DFT results

r2SCAN+U gives Sr2VMoO6 [I4/m] a cell volume (Z = 4) of 486.0 Å³.
PBEsol predicts that Sn2CGe [R3m] has a unit cell volume (hexagonal axes) of 261.3 Å³ and a number of atoms in the cell of 12.
r²SCAN predicts that Au$_{5}$BO$_{4}$ [P1, #1] has a cell volume V (Z = 2) of 305.0 Å³.
r2SCAN+rVV10 predicts that La$_{2}$Ni$_{2}$Sn [P4/mbm, #127] has a volume of the unit cell of 220.8 Å³, a number of formula units Z of 2 and a volume per atom of 22.08 Å³.
r2SCAN+rVV10 gives Rb4BrCl3 [Cmmm] a unit cell volume of 581.3 Å³, a number of formula units Z of 2 and a volume per atom of 36.33 Å³.
LDA gives pyrochlore bismuth ruthenium oxide a unit-cell volume (88 atoms) of 1054 Å³.
r²SCAN gives Ca2Mg2Ag5Au3In4 [Cm] a unit cell volume (Z = 2) of 650.5 Å³ and a volume per atom of 20.33 Å³.
HSE06 gives La$_{3}$YPSbBi$_{2}$ [Pm, #6] a cell volume V (8 atoms) of 259.1 Å³.
r²SCAN predicts that Cu2CdGeTe4 [I-42m] has a conventional cell volume of 458.6 Å³ and a number of formula units Z of 2.
SevenNet-l3i5 (machine-learned potential) gives KScPb$_{2}$O$_{6}$ [Amm2, #38] a unit cell volume of 318.5 Å³ and a number of formula units Z of 2.
rSCAN predicts that monoclinic wolframite scandium orthoniobate has a unit cell volume of 141.6 Å³, a number of formula units Z of 2 and a volume per atom of 11.80 Å³.
PBE gives Ca$_{2}$ZnN$_{2}$ [I4/mmm, #139] a volume of the conventional unit cell of 162.9 Å³ and a number of formula units Z of 2.
HSE06 predicts that Ba$_{3}$SrRh$_{2}$H$_{10}$ [Pmm2, #25] has a unit-cell volume of 248.8 Å³ and a number of formula units Z of 1.
PBEsol predicts that KNa$_{2}$TlCl$_{4}$ [P2/m, #10] has a conventional cell volume (Z = 1) of 210.8 Å³.
SevenNet-0 (machine-learned potential) gives CsRbCu2O4 [Amm2] a volume of the conventional unit cell of 347.4 Å³ and a number of atoms in the cell of 16.
PET-OMAD-S (machine-learned potential) predicts that La$_{3}$Hg$_{2}$Sn$_{4}$ [C2/m, #12] has a conventional cell volume (Z = 2) of 512.9 Å³ and a volume per atom of 28.49 Å³.
r²SCAN predicts that ordered NaFeSe$_{0.5}$S$_{1.5}$ [P2$_{1}$, #4] has a unit cell volume of 382.7 Å³ and a number of atoms in the cell of 16.
r2SCAN+rVV10 predicts that CsTa9Te16 [P-3m1] has a cell volume V of 792.0 Å³ and a number of formula units Z of 1.
r²SCAN gives TaMn$_{3}$Ni$_{12}$ [P4/mmm, #123] a conventional cell volume (Z = 1) of 182.6 Å³.
MACE-MPA-0 (machine-learned potential) gives BaPbZr$_{2}$O$_{6}$ [Cmcm, #63] a cell volume (40 atoms) of 604.3 Å³.
HSE06 gives LaMgIO$_{6}$ [P-31c, #163] a cell volume (Z = 2) of 242.6 Å³.
LDA predicts that cadmium carbodiimide [R-3m, #166] has a volume of the conventional unit cell (hexagonal axes) of 151.1 Å³ and a number of atoms in the cell of 12.
SCAN gives Mg$_{2}$V$_{4}$CN [P-3m1, #164] a cell volume V (8 atoms) of 103.0 Å³ and a volume per atom of 12.88 Å³.
r2SCAN+rVV10 gives Al$_{2}$Sn$_{2}$O$_{5}$ [P-1, #2] a volume of the unit cell (Z = 2) of 246.2 Å³.
r²SCAN predicts that Sr2PdTiO6 [R-3] has a volume of the unit cell (hexagonal axes, 30 atoms) of 359.4 Å³ and a volume per atom of 11.98 Å³.
PBEsol gives PdZn$_{5}$ [P2/m, #10] a conventional cell volume of 82.12 Å³, a number of atoms in the cell of 6 and a volume per atom of 13.69 Å³.
r²SCAN gives Dy6Mn23 [Fm-3m] a cell volume V (Z = 4) of 2057 Å³.
PBEsol gives Mg$_{5}$Ag$_{6}$Cd [Immm, #71] a unit cell volume (Z = 2) of 425.2 Å³.
r²SCAN gives Ir3CuZn2Al2 [P4/mmm] a cell volume V of 105.4 Å³ and a number of atoms in the cell of 8.
r²SCAN predicts that Y6C2ON2 [C2/m] has a unit cell volume of 372.7 Å³ and a number of formula units Z of 2.
r²SCAN gives La$_{5}$Au$_{2}$In [I4/mcm, #140] a unit cell volume (Z = 4) of 998.7 Å³.
r²SCAN predicts that PtCu$_{2}$Au$_{8}$ [C2/m, #12] has a conventional cell volume of 358.2 Å³ and a number of formula units Z of 2.